Q: What does rVV10 give for Ge2SbInTe5 [P3m1]?
A: The unit cell volume is 279.3 Å³, the number of atoms in the cell is 9 and the volume per atom is 31.04 Å³.

Q: What does LDA give for CaSrSb [I4/mmm]?
A: The unit cell volume (Z = 4) is 379.0 Å³ and the volume per atom is 31.59 Å³.

Task: estimate the r2SCAN result for Ag2ZnSiTe4 [I-4].
Answer: unit-cell volume 477.8 Å³ and number of formula units Z 2

Q: What does vdW-DF2 give for cubic silicon hexaboride?
A: The unit cell volume (7 atoms) is 72.80 Å³ and the volume per atom is 10.40 Å³.

Task: estimate the PET-OMat-S (machine-learned potential) result for SrIn2P2 [R-3m].
Answer: volume of the unit cell (hexagonal axes) 403.4 Å³ and number of atoms in the cell 15

Task: estimate the MACE-MPA-0 (machine-learned potential) result for La2GaScO6 [No. 123].
Answer: unit-cell volume 127.4 Å³ and number of atoms in the cell 10

Q: What does PET-OMAD-S (machine-learned potential) give for WSi [No. 129]?
A: The unit cell volume is 55.63 Å³ and the number of formula units Z is 2.

Task: estimate the LDA result for Ru3Ni [No. 187].
Answer: volume of the conventional unit cell (4 atoms) 49.99 Å³

Task: estimate the r2SCAN+rVV10 result for RbCrTi3O8 [P1].
Answer: conventional cell volume 180.4 Å³ and number of atoms in the cell 13

Task: estimate the SevenNet-l3i5 (machine-learned potential) result for Ti2RuMo [No. 123].
Answer: volume of the unit cell (Z = 1) 60.58 Å³

Q: What does r2SCAN+rVV10 give for Sc2SbTe5 [No. 156]?
A: The cell volume is 248.2 Å³ and the number of atoms in the cell is 8.

Q: What does rev-vdW-DF2 give for Si4CF12 [No. 197]?
A: The cell volume (34 atoms) is 530.4 Å³.